First-principles data

formula; space group; case; functional; remark; result
CsGaS2-mC16; C2/c; free holes; r2SCAN with spin–orbit coupling; -; "Seebeck coefficient S at room temperature and doping concentration 1e+18 cm⁻³ 670 μV/K; Seebeck coefficient S at room temperature and doping concentration 1e+19 cm⁻³ 471 μV/K; Seebeck coefficient S at room temperature and doping concentration 1e+20 cm⁻³ 274 μV/K; Seebeck coefficient S at room temperature and doping concentration 1e+21 cm⁻³ 96 μV/K"
tetragonal Li2AgF6 (lithium silver fluoride); P4_2/mnm; -; DFT-r2SCAN; -; "dNN(Li–F) 1.90 Å; dNN(Ag–F) 1.93 Å"
Cu2HgSiTe4(110)/Pb2ZrTiO6(100) [perovskite (110)] interface; -; -; r2SCAN+rVV10; -; shortest interfacial contact distance 1.90 Å
orthorhombic LaAg7Zn5 intermetallic; Imm2; -; DFT-r2SCAN; -; "Drude plasma energy ħΩ_p 5.00 eV; vF,rms 6.98 ×10⁵ m/s; ρλ 14.6 ×10⁻¹⁶ Ω m²; plasma frequency along the direction where it is lowest 4.83 eV; highest plasma frequency ωp in any direction 5.26 eV; figure of merit ρλ along the optimal transport axis 12.9 ×10⁻¹⁶ Ω m²"
tetragonal ZrNi6In intermetallic; P4/mmm; -; DFT-r2SCAN; -; "imaginary dielectric function ε2 (interband only) at 0.5 eV 38; imaginary dielectric function ε2 (interband only) at 0.75 eV 46; imaginary dielectric function ε2 (interband only) at 1 eV 51; imaginary dielectric function ε2 (interband only) at 1.25 eV 49; imaginary dielectric function ε2 (interband only) at 1.5 eV 45; imaginary dielectric function ε2 (interband only) at 2 eV 26"
Tl2Ta2(HP5O16)(PO4)2; P21/m; -; DFT-r2SCAN; -; heat of formation -2.34 eV atom⁻¹
Sb(0001) on BaO-ended BaTiO3(001) (cubic perovskite structure); -; -; r2SCAN+rVV10; this method failed a lab check: a work of adhesion's change between two substrates; "ideal work of separation 0.38 J/m2; metal–substrate work of adhesion Wa (not exceeding 2σ_metal) 0.38 J/m2"
Mg8Pd2Zn; C2/m; (100) surface, ending in half a plane of Mg over Mg and Mg; DFT-r2SCAN; -; workfunction 3.38 eV
MoSeTe; P-3m1; neutral Se vacancy (site 2 of 2), 36-atom cell, from the pure elements; r2SCAN+rVV10; -; defect formation enthalpy ΔHf 3.55 eV
BaAu6Al; P4/mmm; -; DFT-r2SCAN; -; "number of electrons in occupied 5p states per Ba atom 6.0; Ba 5p-band center vs. EF (occupied states) -13.67 eV; number of electrons in occupied 5d states per Au atom 9.7; Au 5d-band center vs. EF (occupied states) -4.51 eV; number of electrons in occupied 3p states per Al atom 2.5; Al 3p-band center vs. EF (occupied states) -4.29 eV"
monoclinic Ba3Mn2NbO9 (barium manganese niobium oxide); C2/m; -; r2SCAN+U; -; CBM effective mass 1.10 m0
HfO2; P42/nmc; +2% uniaxial strain along [110], other dimensions held; DFT-PBEsol; -; "strain energy 6.543 meV/atom; uniaxial stress (+ tensile, − compressive) 9.433 GPa"
hexagonal La6GaSn2 intermetallic; P-62m; (10-10) facet, 21.2 Å slab; AM05; -; workfunction 1.67 eV
tetragonal InO (indium oxide); I4/mmm; F_O; DFT-HSE06; -; "charge-state transition level (0/+) referenced to the VBM 1.61 eV; charge-state transition level (0/+) under the CBM 0.02 eV"
orthorhombic Ba(OH)Br; Pnma; v_H; r2SCAN with HSE06 band edges; -; "ZPL position for electron capture by a center of charge 0 3.54 eV; Franck–Condon relaxation energy on electron trapping by the 0 charge state 1.35 eV; average phonon energy for electron capture in charge state 0 22 meV; Huang–Rhys factor S (lower bound, electron capture, q = 0) 62.9; classical activation energy for non-radiative electron capture by a centre of charge 0 0.88 eV; emission peak energy for radiative electron capture in charge state 0 2.18 eV"
monoclinic Sr2(CN2)Cl2; C2/m; temp. 300 K; DFT-r2SCAN; -; "κL,a 4.7 W/(m·K); κL along b 4.5 W/(m·K); κL,c 3.6 W/(m·K)"